r2SCAN run on NiGe64 [R-3m], interstitial Mg (remark: with the framework broken) finished: binding energy E_b of one inserted Mg atom = -1.60 eV